Calculations on Sc4Sr2As3O2 (space group No. 139) with DFT-r2SCAN yield a density of states at the Fermi level of 0.39 per eV per atom.
Calculations on Tl2MnF5·H2O (space group No. 63) with DFT-HSE06 yield a calculated minimum direct band gap of 3.38 eV and a calculated band gap in the presence of spin-orbit coupling of 3.36 eV.
With DFT-r2SCAN, we obtain for Ni9MnSb2 (space group No. 123) a rigidity modulus of 83.8 GPa, a Young modulus of 218 GPa, a Poisson ratio of 0.30, a density ρ of 9.42 g/cc, a B of 183 GPa and a universal elastic anisotropy (A_U) of 0.26.
Calculations on a substitutional Tl impurity (Ge or Si site) at the Ge-on-Si(001) interface (1.69×10¹⁴ per cm²) with DFT-HSE06 yield a relative energy when substituting for Si in the bulk-like region of Si (main interface site = 0) of 0.52 eV, an energy difference ΔE (substitutional site in the 2nd Ge atomic plane minus main interfacial site) of 0.00 eV and a relative energy when substituting for Ge in the bulk-like region of Ge (main interface site = 0) of -0.07 eV.
With DFT-r2SCAN, we obtain for Cu3Mo on amorphous ZrO2 (remark: a learned potential made the glass; this method failed a lab check: effective work function on HfO₂) an effective workfunction Φ_eff of 4.010 eV.
With r²SCAN with HSE06 band edges, we obtain for Nb on Ta's site in B-Ta2O5 (space group C2/c) (remark: further charges may be stable) an ε(0/-) − E_v of 4.19 eV.
Calculations on C8H7BrClNO (space group No. 14) with r²SCAN+rVV10 yield a formation energy relative to the convex hull of 274 meV atom⁻¹, an E_coh of 4.83 eV per atom and a density ρ of 1.93 g/cc.
With DFT-r2SCAN, we obtain for Pd3IrMg4 (space group No. 123) a density of states at the Fermi level of 0.27 per eV per atom.
With DFT-r2SCAN, we obtain for a random alloy of Cd0.5Mg0.5SiAs2 (space group I-42d) a mean nearest-neighbor Cd–As bond distance of 2.65 angstrom and a mean nearest-neighbor Mg–As bond distance of 2.62 angstrom.
Calculations on FeO2 (space group P42/mnm) with DFT-r2SCAN (remark: not the ground state; doubtful) yield a calculated band gap of 0.00 eV.
With DFT-r2SCAN, we obtain for SnAu4Ba2Ge3 (space group No. 115) an imaginary part of the interband dielectric function at 3 eV of 11 and an imaginary part of the interband dielectric function at 5 eV of 7.0.
Calculations on C16H13ClINO (space group P-1) with r²SCAN+rVV10 yield a modulus of the nitrogen nuclear quadrupole coupling e²Qq/h of 4.84 MHz, a highest nuclear quadrupole resonance frequency of nitrogen of 3.74 MHz, an EFG tensor eigenvalue V_zz for I of 113 ×10²¹ V/m², a quadrupole asymmetry parameter for iodine of 0.12, a modulus of the iodine nuclear quadrupole coupling e²Qq/h of 1885 MHz and a highest nuclear quadrupole resonance frequency of iodine of 564 MHz.